{"formula": "SrSn(PO4)2", "sg": "C2/c", "case": "Sb on Sn's site, in the growth that favours it most", "xc": "r²SCAN with HSE06 band edges", "formation energy E_f of the defect with charge +1 for a Fermi level at the top of the valence band [eV]": -2.73, "formation energy E_f of the defect with charge -1 for a Fermi level at the top of the valence band [eV]": 4.35}
{"formula": "MgCa2Li4Si2N6", "sg": "#12", "case": "Na incorporated on the Ca sublattice, growth conditions most conducive to defect formation", "xc": "r²SCAN with HSE06 band edges", "remark": "further charges may be stable", "formation energy E_f of the defect with charge 0 for a Fermi level at the top of the valence band [eV]": 1.61, "formation energy E_f of the defect with charge -1 for a Fermi level at the top of the valence band [eV]": 2.47}
{"formula": "CuAu-ordered copper aluminum disulfide", "case": "interstitial Cu, growth conditions most conducive to defect formation", "xc": "r²SCAN with HSE06 band edges", "formation energy E_f of the defect with charge +1 for a Fermi level at the top of the valence band [eV]": 0.68, "formation energy E_f of the defect with charge -1 for a Fermi level at the top of the valence band [eV]": 5.23}
{"formula": "phenacite-type germanium nitride", "case": "Ge-site vacancy, chemical potentials set by the host's decomposition products", "xc": "r²SCAN with HSE06 band edges", "formation energy E_f of the defect with charge 0 for a Fermi level at the top of the valence band [eV]": 6.42, "formation energy E_f of the defect with charge -1 for a Fermi level at the top of the valence band [eV]": 9.05, "formation energy E_f of the defect with charge -3 for a Fermi level at the top of the valence band [eV]": 14.47, "formation energy E_f of the defect with charge -4 for a Fermi level at the top of the valence band [eV]": 17.37}
{"formula": "V4Bi6CaO20", "sg": "#2", "case": "Li incorporated on the Ca sublattice, growth conditions most conducive to defect formation", "xc": "r²SCAN with HSE06 band edges", "remark": "further charges may be stable", "formation energy E_f of the defect with charge +1 for a Fermi level at the top of the valence band [eV]": 1.16, "formation energy E_f of the defect with charge -1 for a Fermi level at the top of the valence band [eV]": 2.12}
{"formula": "CaGa2O4 (calcium gallate)", "sg": "#33", "case": "F incorporated on the O sublattice, 4a site (0.09, 0.13, 0.52), most favorable growth conditions for the defect", "xc": "r²SCAN with HSE06 band edges", "formation energy E_f of the defect with charge +1 for a Fermi level at the top of the valence band [eV]": -2.33, "formation energy E_f of the defect with charge -1 for a Fermi level at the top of the valence band [eV]": 6.06}
{"formula": "BeCN2", "sg": "I-42d", "case": "interstitial Be, in equilibrium with the phases into which the crystal would decompose", "xc": "r²SCAN with HSE06 band edges", "formation energy E_f of the defect with charge +2 for a Fermi level at the top of the valence band [eV]": -2.60, "formation energy E_f of the defect with charge +1 for a Fermi level at the top of the valence band [eV]": 0.67}
{"formula": "defect-spinel aluminum sulfide", "case": "antisite S on the Al sublattice, 16h position, fractional coordinates 0, 0.02, 0.67, optimal growth conditions for forming this defect", "xc": "r²SCAN with HSE06 band edges", "formation energy E_f of the defect with charge +1 for a Fermi level at the top of the valence band [eV]": 0.77, "formation energy E_f of the defect with charge 0 for a Fermi level at the top of the valence band [eV]": 1.74, "formation energy E_f of the defect with charge -1 for a Fermi level at the top of the valence band [eV]": 3.14}
{"formula": "SnAgYS3", "sg": "#62", "case": "S-site vacancy, Wyckoff 4c, x = 0.39, y = 0.25, z = 0.05, in the chemical potential limit that most favors the defect", "xc": "r²SCAN with HSE06 band edges", "remark": "further charges may be stable", "formation energy E_f of the defect with charge +2 for a Fermi level at the top of the valence band [eV]": 0.45, "formation energy E_f of the defect with charge 0 for a Fermi level at the top of the valence band [eV]": 2.63}
{"formula": "LaSiBO5", "sg": "#144", "case": "P incorporated on the Si sublattice, growth conditions most conducive to defect formation", "xc": "r²SCAN with HSE06 band edges", "formation energy E_f of the defect with charge +1 for a Fermi level at the top of the valence band [eV]": -3.13, "formation energy E_f of the defect with charge 0 for a Fermi level at the top of the valence band [eV]": 2.57, "formation energy E_f of the defect with charge -1 for a Fermi level at the top of the valence band [eV]": 6.47, "formation energy E_f of the defect with charge -2 for a Fermi level at the top of the valence band [eV]": 12.62, "formation energy E_f of the defect with charge -3 for a Fermi level at the top of the valence band [eV]": 18.11}
{"formula": "SrSnO3", "sg": "Cmcm", "case": "Li on Sr's site, in the growth that favours it most", "xc": "r²SCAN with HSE06 band edges", "remark": "further charges may be stable", "formation energy E_f of the defect with charge +1 for a Fermi level at the top of the valence band [eV]": 1.82, "formation energy E_f of the defect with charge 0 for a Fermi level at the top of the valence band [eV]": 1.76, "formation energy E_f of the defect with charge -1 for a Fermi level at the top of the valence band [eV]": 2.87}
{"formula": "Al2GaP3", "sg": "#9", "case": "antisite P on the Al sublattice, 4a site (0.5, 0.08, 0.5), most favorable growth conditions for the defect", "xc": "r²SCAN with HSE06 band edges", "formation energy E_f of the defect with charge +2 for a Fermi level at the top of the valence band [eV]": -0.64, "formation energy E_f of the defect with charge +1 for a Fermi level at the top of the valence band [eV]": 0.63, "formation energy E_f of the defect with charge 0 for a Fermi level at the top of the valence band [eV]": 2.14, "formation energy E_f of the defect with charge -1 for a Fermi level at the top of the valence band [eV]": 4.33, "formation energy E_f of the defect with charge -2 for a Fermi level at the top of the valence band [eV]": 6.96}
{"formula": "majindeite (Mo3Mg2O8)", "case": "F incorporated on the O sublattice, Wyckoff 6c, x = 0.49, y = 0.51, z = 0.58, in the chemical potential limit that most favors the defect", "xc": "r²SCAN with HSE06 band edges", "remark": "further charges may be stable", "formation energy E_f of the defect with charge +1 for a Fermi level at the top of the valence band [eV]": -0.91}
{"formula": "Sc2TeO6 (scandium tellurate)", "sg": "#136", "case": "H interstitial, growth conditions most conducive to defect formation", "xc": "r²SCAN with HSE06 band edges", "formation energy E_f of the defect with charge +1 for a Fermi level at the top of the valence band [eV]": -1.63, "formation energy E_f of the defect with charge 0 for a Fermi level at the top of the valence band [eV]": 1.74, "formation energy E_f of the defect with charge -1 for a Fermi level at the top of the valence band [eV]": 4.46}
{"formula": "TiSc2CaO6", "sg": "#146", "case": "Mn incorporated on the Sc sublattice, 3a site (0, 0, 0.22), most favorable growth conditions for the defect", "xc": "r²SCAN with HSE06 band edges", "remark": "further charges may be stable", "formation energy E_f of the defect with charge +2 for a Fermi level at the top of the valence band [eV]": -3.37, "formation energy E_f of the defect with charge +1 for a Fermi level at the top of the valence band [eV]": -2.69, "formation energy E_f of the defect with charge -1 for a Fermi level at the top of the valence band [eV]": 3.60, "formation energy E_f of the defect with charge -2 for a Fermi level at the top of the valence band [eV]": 9.39}
{"formula": "ZnCd3O4", "sg": "#31", "case": "In incorporated on the Cd sublattice, 4b lattice site, (x, y, z) = (0.25, 0.33, 0.5), growth limit where this defect forms most easily", "xc": "r²SCAN with HSE06 band edges", "remark": "further charges may be stable; Its formation energy is below zero at every Fermi level, so either the crystal takes up this defect in bulk, or a competing phase that would limit it isn't listed", "formation energy E_f of the defect with charge +1 for a Fermi level at the top of the valence band [eV]": -2.08, "formation energy E_f of the defect with charge 0 for a Fermi level at the top of the valence band [eV]": -0.79}